Calculations on GaS2 (P-1) with r²SCAN+rVV10 yield an elastic tensor component C11 of 93.0 GPa, an elastic tensor component C12 of 13.8 GPa, an elastic tensor component C13 of 6.6 GPa, an elastic tensor component C22 of 20.6 GPa, an elastic tensor component C23 of 16.3 GPa and an elastic tensor component C33 of 103 GPa.
Calculations on α-KB3H8 with r2SCAN meta-GGA yield an elastic tensor component C11 of 18.4 GPa, an elastic tensor component C12 of 6.4 GPa, an elastic tensor component C13 of 10.9 GPa, an elastic tensor component C22 of 31.2 GPa, an elastic tensor component C23 of 5.6 GPa and an elastic tensor component C33 of 18.8 GPa.
With r2SCAN meta-GGA, we obtain for Mg6YLa2 (P6/mmm) an elastic tensor component C11 of 84.3 GPa, an elastic tensor component C12 of 18.2 GPa, an elastic tensor component C13 of 16.7 GPa, an elastic tensor component C33 of 58.9 GPa and an elastic tensor component C44 of 17.5 GPa.
Calculations on CsH3P2O6 (P-1) with r2SCAN meta-GGA yield an elastic tensor component C24 of -1.8 GPa, an elastic tensor component C25 of -0.2 GPa, an elastic tensor component C26 of -1.2 GPa, an elastic tensor component C34 of 0.6 GPa, an elastic tensor component C35 of -2.0 GPa and an elastic tensor component C36 of 0.2 GPa.
With r2SCAN meta-GGA, we obtain for Al3RuY3Ge2 (P-62m) an elastic tensor component C11 of 164 GPa, an elastic tensor component C12 of 40.0 GPa, an elastic tensor component C13 of 69.8 GPa, an elastic tensor component C33 of 199 GPa and an elastic tensor component C44 of 95.1 GPa.
With r2SCAN meta-GGA, we obtain for Ga5CuS8 (P-42m) an elastic tensor component C11 of 81.9 GPa, an elastic tensor component C12 of 47.9 GPa, an elastic tensor component C13 of 35.4 GPa, an elastic tensor component C33 of 76.7 GPa, an elastic tensor component C44 of 39.8 GPa and an elastic tensor component C66 of 55.3 GPa.
Calculations on Ho2CoGa8 (P4/mmm) with r2SCAN meta-GGA yield an elastic tensor component C11 of 171 GPa, an elastic tensor component C12 of 44.9 GPa, an elastic tensor component C13 of 48.3 GPa, an elastic tensor component C33 of 168 GPa, an elastic tensor component C44 of 49.2 GPa and an elastic tensor component C66 of 48.6 GPa.
Calculations on Hf2GeP (P63/mmc) with r2SCAN meta-GGA yield an elastic tensor component C11 of 190 GPa, an elastic tensor component C12 of 86.0 GPa, an elastic tensor component C13 of 106 GPa, an elastic tensor component C33 of 242 GPa and an elastic tensor component C44 of 121 GPa.
Calculations on C4H5LiO6 (P21) with r²SCAN+rVV10 yield an elastic tensor component C11 of 39.0 GPa, an elastic tensor component C12 of 19.3 GPa, an elastic tensor component C13 of 23.6 GPa, an elastic tensor component C22 of 33.6 GPa, an elastic tensor component C23 of 14.7 GPa and an elastic tensor component C33 of 76.7 GPa.
With r2SCAN meta-GGA, we obtain for Ti5Rh (P4/mmm) an elastic tensor component C11 of 234 GPa, an elastic tensor component C12 of 76.0 GPa, an elastic tensor component C13 of 105 GPa, an elastic tensor component C33 of 146 GPa, an elastic tensor component C44 of 74.1 GPa and an elastic tensor component C66 of 48.2 GPa.
With r²SCAN+U, we obtain for CoMgF6 (P-31c) an elastic tensor component C11 of 85.4 GPa, an elastic tensor component C12 of 21.7 GPa, an elastic tensor component C13 of 31.8 GPa, an elastic tensor component C33 of 128 GPa, an elastic tensor component C44 of 50.5 GPa and an elastic tensor component C15 of -8.8 GPa.
With r²SCAN+U, we obtain for CoCr3P6Te2O24 (P1) an elastic tensor component C11 of 111 GPa, an elastic tensor component C12 of 11.3 GPa, an elastic tensor component C13 of 31.2 GPa, an elastic tensor component C22 of 127 GPa, an elastic tensor component C23 of 50.5 GPa and an elastic tensor component C33 of 101 GPa.
Calculations on Mo4TaSe10 (P1) with r²SCAN+rVV10 yield an elastic tensor component C44 of 24.1 GPa, an elastic tensor component C55 of 64.9 GPa, an elastic tensor component C66 of 19.4 GPa, an elastic tensor component C14 of -6.8 GPa, an elastic tensor component C15 of 1.0 GPa and an elastic tensor component C16 of 3.8 GPa.
With r2SCAN meta-GGA, we obtain for Zn3Co4Nb2 (C2/m) an elastic tensor component C11 of 304 GPa, an elastic tensor component C12 of 109 GPa, an elastic tensor component C13 of 81.2 GPa, an elastic tensor component C22 of 309 GPa, an elastic tensor component C23 of 76.7 GPa and an elastic tensor component C33 of 335 GPa.
With r²SCAN+U, we obtain for V4YCa3O12 (Pm) an elastic tensor component C44 of 123 GPa, an elastic tensor component C55 of 116 GPa, an elastic tensor component C66 of 96.2 GPa, an elastic tensor component C15 of 5.6 GPa, an elastic tensor component C25 of 0.1 GPa and an elastic tensor component C35 of 1.8 GPa.
With r2SCAN meta-GGA, we obtain for Sc4GeSeS2 (P2/m) an elastic tensor component C11 of 170 GPa, an elastic tensor component C12 of 48.4 GPa, an elastic tensor component C13 of 57.4 GPa, an elastic tensor component C22 of 167 GPa, an elastic tensor component C23 of 59.3 GPa and an elastic tensor component C33 of 155 GPa.
With r2SCAN meta-GGA, we obtain for Ti2VZn (P4/mmm) an elastic tensor component C11 of 157 GPa, an elastic tensor component C12 of 108 GPa, an elastic tensor component C13 of 101 GPa, an elastic tensor component C33 of 152 GPa, an elastic tensor component C44 of 88.2 GPa and an elastic tensor component C66 of 74.4 GPa.
With r2SCAN meta-GGA, we obtain for Al2CoZr3Hf3 (P-62m) an elastic tensor component C11 of 203 GPa, an elastic tensor component C12 of 79.3 GPa, an elastic tensor component C13 of 71.2 GPa, an elastic tensor component C33 of 188 GPa and an elastic tensor component C44 of 64.3 GPa.
Calculations on ScSbSe3 (P21/m) with r²SCAN+rVV10 yield an elastic tensor component C44 of 7.7 GPa, an elastic tensor component C55 of 11.7 GPa, an elastic tensor component C66 of 29.5 GPa, an elastic tensor component C15 of -0.9 GPa, an elastic tensor component C25 of 0.6 GPa and an elastic tensor component C35 of 0.7 GPa.
Calculations on MgBaF6 (C2/m) with r2SCAN meta-GGA yield an elastic tensor component C44 of 8.8 GPa, an elastic tensor component C55 of 48.2 GPa, an elastic tensor component C66 of 8.8 GPa, an elastic tensor component C15 of -8.4 GPa, an elastic tensor component C25 of -1.5 GPa and an elastic tensor component C35 of -12.5 GPa.
Calculations on AlGaPt4Y2 (P-3m1) with r2SCAN meta-GGA yield an elastic tensor component C11 of 213 GPa, an elastic tensor component C12 of 134 GPa, an elastic tensor component C13 of 94.9 GPa, an elastic tensor component C33 of 190 GPa, an elastic tensor component C44 of 55.3 GPa and an elastic tensor component C14 of 2.9 GPa.
With r2SCAN meta-GGA, we obtain for Pd3VS4 (P-43m) (remark: elastically unstable) an elastic tensor component C11 of 65.3 GPa, an elastic tensor component C12 of 34.0 GPa and an elastic tensor component C44 of -10.1 GPa.
With r2SCAN meta-GGA, we obtain for Ga2PtRhSr (I-4m2) an elastic tensor component C11 of 151 GPa, an elastic tensor component C12 of 68.2 GPa, an elastic tensor component C13 of 60.3 GPa, an elastic tensor component C33 of 116 GPa, an elastic tensor component C44 of 51.5 GPa and an elastic tensor component C66 of 64.6 GPa.
With r²SCAN+U, we obtain for MnH2S2O8 (P21/c) an elastic tensor component C11 of 52.9 GPa, an elastic tensor component C12 of 32.0 GPa, an elastic tensor component C13 of 13.4 GPa, an elastic tensor component C22 of 93.0 GPa, an elastic tensor component C23 of 27.1 GPa and an elastic tensor component C33 of 32.6 GPa.